First-principles data

r2SCAN predicts that AuP [Imma] has an electron effective mass m<sub>e</sub>* along the b direction of 0.18 m_e, a m<sub>e</sub>*[100] of 0.18 m_e and an electron effective mass along c of 0.48 m_e. r2SCAN predicts that L21 ScAg<sub>2</sub>In has an optical reflectivity R at 450 nm of 44 %, an optical reflectivity R at 550 nm of 41 %, an optical reflectivity R at 633 nm of 54 % and an optical reflectivity R at 650 nm of 54 %. r2SCAN+rVV10 gives TaC(100) [Fm-3m] covered by Rh(111) [Fm-3m] a work of separation (WoS) of 3.56 J m⁻², a smallest cross-interface atomic separation of 2.10 Å and a contact potential across the interface of 1.68 eV. rMS-RPBEl predicts that IrAsO<sub>4</sub> [I4<sub>1</sub>md] has a density of states within about 0.4 eV of the Fermi energy of 0.343 states/eV per atom, a near-E<sub>F</sub> spin polarization of -14.44 % and a maximum atom-resolved spin moment of 0.157 μB. r2SCAN gives NdRu3B2 [P6/mmm] a shear modulus of elasticity of 109 GPa, an elastic modulus (E) of 282 GPa, a Poisson ratio (ν) of 0.29, a crystal density of 9.68 g/cm^3, an inverse volume compressibility of 229 GPa and a universal anisotropy index (5G_V/G<sub>R</sub> + K<sub>V</sub>/K<sub>R</sub> − 6) of 0.03. HSE06 predicts that Ca<sub>2</sub>Pd<sub>3</sub>Ga [R-3m] has a compression modulus of 87 GPa. a photodiode's simulation (drift-diffusion, with HSE06's gap and AMSET on r2SCAN's bands) predicts that CsSbSe<sub>2</sub> [P2<sub>1</sub>/c] has an efficiency-bandwidth product of 0.00 GHz and a quantum efficiency at a wavelength of 780 nm of 0.00 %. r2SCAN predicts that ordered Mg<sub>0.5</sub>Cd<sub>0.5</sub>S [R3m] (remark: signs depend on the cell's orientation) has an ionic Pockels tensor component r<sub>22</sub>^ion of -0.44 pm/V, an ionic Pockels tensor component r<sub>33</sub>^ion of -0.03 pm/V, an ionic Pockels tensor component r<sub>13</sub>^ion of -0.41 pm/V and an ionic Pockels tensor component r<sub>51</sub>^ion of -0.32 pm/V. HSE06 predicts that Ba<sub>6</sub>Bi<sub>2</sub>SbAs [P2<sub>1</sub>/c] has a theoretical VBM–CBM gap of 1.13 eV. r2SCAN+rVV10 gives BeBrCl [Ima2] a shear modulus of elasticity of 8.0 GPa, an elastic modulus (E) of 19.7 GPa, a Poisson ratio (ν) of 0.23, a crystal density of 2.85 g/cm^3, an inverse volume compressibility of 10.4 GPa and a universal anisotropy index (5G_V/G<sub>R</sub> + K<sub>V</sub>/K<sub>R</sub> − 6) of 2.8. rVV10 predicts that Hf<sub>2</sub>TiSe<sub>4</sub>S<sub>2</sub> [P-1] has an average volume per atom of 23.8 Å^3/atom. vdW-DF-cx gives CaWO<sub>4</sub> [P2/c] (biaxial ε<sub>∥</sub> = +1.6%, (100) plane) a strain energy E<sub>s</sub> of 3.535 meV/atom and a mean in-plane normal stress in the tension-positive convention of 2.675 GPa. r2SCAN gives Rb<sub>2</sub>NaHoF<sub>6</sub> [I4/m] an average volume per atom of 17.1 Å^3/atom. r2SCAN predicts that CuS2 [Pnnm] has an average Bader volume per Cu atom of 11.0 Å3 and an average Bader volume per S atom of 19.1 Å3. r2SCAN with HSE06 band edges predicts that Sb on Ge's site in MgGa2GeN4 [I-42m] (in the growth that favours it most) (remark: further charges may be stable) has a defect formation energy at the valence band maximum (q = +1) of 0.21 eV. LDA gives MgAlNS [P4/mmm] a lowest zone-center optical phonon frequency (negative if imaginary) of -280.1 cm-1. r2SCAN predicts that V<sub>4</sub>InGeC<sub>2</sub> [P-6m2] has a single-crystal elastic constant C11 of 311 GPa, a single-crystal elastic constant C12 of 98.0 GPa, a single-crystal elastic constant C13 of 130 GPa, a single-crystal elastic constant C33 of 298 GPa and a single-crystal elastic constant C44 of 137 GPa. revM11 gives Cd<sub>2</sub>Pb<sub>2</sub>STe<sub>3</sub> [P3m1] a theoretical direct band gap of 5.849 eV. r2SCAN+rVV10 predicts that BaCoGe [P4/nmm] has a crystal density of 5.36 g/cm^3. r2SCAN predicts that migration of the indium interstitial in GaSb (q=+1) has a migration energy barrier for 3D percolation of 1.41 eV. r2SCAN predicts that VIrGe [F-43m] (remark: signs depend on the cell's orientation) has a linear electro-optic coefficient r<sub>41</sub> of -1.34 pm/V. As measured, In2O3 (Ia-3) has an electron mass of 0.3 m_e (crystalline). r2SCAN gives In<sub>2</sub>O<sub>3</sub> [C2/m] an electron band mass of 0.20 m_e. r2SCAN+rVV10 predicts that KGdHgTe<sub>3</sub> [Cmcm] has an average volume per atom of 33.8 Å^3/atom. r2SCAN predicts that Fe<sub>2</sub>Pd<sub>5</sub> [C2/c] has a single-crystal elastic constant C44 of 41.0 GPa, a single-crystal elastic constant C55 of 68.9 GPa, a single-crystal elastic constant C66 of 46.4 GPa, a single-crystal elastic constant C15 of 12.7 GPa, a single-crystal elastic constant C25 of -16.7 GPa and a single-crystal elastic constant C35 of 9.1 GPa.